DFT results

Within PET-OMATPES (a learned potential that was trained on r²SCAN), at its own relaxed structure and not DFT's, indium monoantimonide (InSb) is found to have a unit cell volume (Z = 4) of 281.4 Å³.